DFT results

| compound | symmetry | system | theory | result |
|---|---|---|---|---|
| orthorhombic La2TaNbN5 | Cmc2_1 | - | r2SCAN meta-GGA | density of states at the Fermi energy including spin-orbit interaction 0.31 per eV per atom; cohesive energy per atom with spin-orbit coupling (SOC) 6.51 eV per atom |
| Zr4CTe5 | C2/m | - | r2SCAN+rVV10 | bulk modulus B 58 GPa |
| monoclinic Sc4FeSb | C2/c | - | r2SCAN meta-GGA | T_C 277 K; mean-field ordering temperature 571 K; Weiss constant θ 571 K; spin wave (SW) bandwidth W_SW 236 meV |
| epsilon1-copper germanide | - | +0.75% (001) biaxial strain | GGA-PBEsol | density of states within about 0.2 eV of the Fermi energy 0.271 states/eV per atom; E_strained − E_unstrained 0.678 meV/atom; mean in-plane stress (negative in compression) 1.315 GPa |